hexagonal AgAl in P-6m2 by TPSS => cell volume V (2 atoms) 32.86 Å³
chalcopyrite BeSiAs2 by DFT-PBEsol => unit cell volume (Z = 4) 301.2 Å³, volume per atom 18.82 Å³
monoclinic TaNb2Mo7W in Cm by DFT-PBEsol => unit cell volume 349.6 Å³, number of formula units Z 2, volume per atom 15.89 Å³
ZrSn3Se8 in P-3m1 by rev-vdW-DF2 => unit cell volume 312.6 Å³, number of atoms in the cell 12
Hf2ZrVN4 in Pmmm by DFT-HSE06 => cell volume 89.92 Å³, number of atoms in the cell 8, volume per atom 11.24 Å³
hexagonal SrCuAs in P-6m2 by r2SCAN+SOC => unit-cell volume (Z = 1) 67.32 Å³, volume per atom 22.44 Å³
tetragonal Mn7Pd9 in I4/mmm by MACE-MPA-0 (machine-learned potential) (remark: doubtful: it relaxed to a cell whose proportions differ from the given one's by over 8%) => unit-cell volume 489.4 Å³, number of formula units Z 2
orthorhombic InAlPAs in Pmm2 by PET-OMAD-S (machine-learned potential) => volume of the conventional unit cell (4 atoms) 96.12 Å³
TiCo5 in F-43m by DFT-PBEsol (remark: doubtful) => unit cell volume 273.3 Å³, number of atoms in the cell 24, volume per atom 11.39 Å³
CdO in Fm-3m by DFT-PBEsol => conventional cell volume 102.9 Å³, number of atoms in the cell 8, volume per atom 12.87 Å³
Ga2B in C2/c by DFT-r2SCAN => unit cell volume 2281 Å³, number of atoms in the cell 144
rhombohedral TlAsTe2 in R-3m by HSE06+D3 => volume of the conventional unit cell (hexagonal axes) 342.4 Å³, number of atoms in the cell 12, volume per atom 28.53 Å³
Ba4PCl5 in Immm by r2SCAN+rVV10 => unit-cell volume (Z = 2) 705.2 Å³
hexagonal NbMoC2 in P-6 by r2SCAN+D3(BJ)-ATM => conventional cell volume 130.4 Å³, number of atoms in the cell 12, volume per atom 10.87 Å³
CaCd2ZnTe4 in R3m by DFT (LDA) => unit cell volume (hexagonal axes) 807.5 Å³, number of formula units Z 3, volume per atom 33.64 Å³
tetragonal Pb3Sn2SSe4 in I4/mmm by DFT-PBEsol => conventional cell volume (Z = 2) 539.2 Å³
hexagonal CuTa3O8 in P-62m by r2SCANh => unit cell volume (Z = 1) 132.8 Å³
trigonal ZnGa2GeO6 in P-3m1 by rVV10 => volume of the unit cell 115.4 Å³, number of atoms in the cell 10
hexagonal BaGdZn2Ge2 in P6_3/mmc by DFT-r2SCAN => conventional cell volume 288.4 Å³, number of atoms in the cell 12, volume per atom 24.03 Å³
orthorhombic CsRbMgCdP2 in Pmm2 by PET-MAD-S 1.6 (machine-learned potential) => unit cell volume (6 atoms) 169.6 Å³
orthorhombic Rb2GeAs2 in Ibam by r2SCAN+rVV10 => unit cell volume 658.0 Å³, number of atoms in the cell 20
tetragonal HfGe5N8 in I-4 by PET-OMat-S (machine-learned potential) => unit cell volume (28 atoms) 346.0 Å³
Bi2Sb2S3Te3 in Pm by r2SCAN+D3(BJ) => volume of the conventional unit cell 301.0 Å³, number of atoms in the cell 10
T1-pentamolybdenum trisilicide by DFT-PBEsol => cell volume V (Z = 4) 449.3 Å³, volume per atom 14.04 Å³